{"compound": "CoGa3", "space_group": "P42/mnm", "method": "DFT (r2SCAN)", "unit cell volume (Z = 4) [Å³]": 244.5}
{"compound": "NiRu4", "space_group": "I4/mmm", "method": "DFT (PBEsol)", "unit cell volume [Å³]": 128.6, "number of atoms in the cell": 10}
{"compound": "BaTi2SnS6", "space_group": "#123", "method": "PET-OMAD-S (machine-learned potential)", "unit cell volume [Å³]": 210.5, "number of atoms in the cell": 10}
{"compound": "MgRuIrSn", "space_group": "#216", "method": "MS-B86bl", "unit cell volume [Å³]": 248.6, "number of atoms in the cell": 16}
{"compound": "TlBiCl4", "space_group": "#65", "method": "AM05", "unit cell volume [Å³]": 429.6, "number of formula units Z": 2}
{"compound": "Heusler MgPd2In", "method": "DFT (r2SCAN)", "unit cell volume (16 atoms) [Å³]": 265.1, "volume per atom [Å³]": 16.57}
{"compound": "Si2P3H", "space_group": "#9", "method": "DFT (r2SCAN)", "unit cell volume (24 atoms) [Å³]": 426.0}
{"compound": "Sc2BiS", "space_group": "#59", "method": "hybrid DFT (HSE06)", "unit cell volume (Z = 2) [Å³]": 179.2}
{"compound": "La4Zn2Al", "space_group": "R-3m", "method": "HISS", "unit cell volume (hexagonal axes, 21 atoms) [Å³]": 623.5}
{"compound": "V3BrCl5", "space_group": "#8", "method": "DFT (r2SCAN)", "unit cell volume [Å³]": 391.9, "number of formula units Z": 2}
{"compound": "Na2HgF6", "space_group": "#225", "method": "PET-MAD-S 1.6 (machine-learned potential)", "unit cell volume [Å³]": 510.6, "number of formula units Z": 4}
{"compound": "SrPa2O6", "space_group": "P-3m1", "method": "hybrid DFT (HSE06)", "unit cell volume (9 atoms) [Å³]": 124.7}
{"compound": "RbIO3", "space_group": "#31", "method": "DFT (r2SCAN)", "unit cell volume [Å³]": 187.1, "number of formula units Z": 2, "volume per atom [Å³]": 18.71}
{"compound": "ferroelectric LiNbO3", "space_group": "#161", "method": "SevenNet-l3i5 (machine-learned potential)", "unit cell volume (hexagonal axes, 30 atoms) [Å³]": 333.5}
{"compound": "Dy3Co11B4", "space_group": "P6/mmm", "method": "DFT (r2SCAN)", "unit cell volume (18 atoms) [Å³]": 211.1, "volume per atom [Å³]": 11.73}
{"compound": "Sn4GeSe5", "space_group": "#79", "method": "MACE-MPA-0 (machine-learned potential)", "unit cell volume [Å³]": 537.2, "number of formula units Z": 2, "volume per atom [Å³]": 26.86}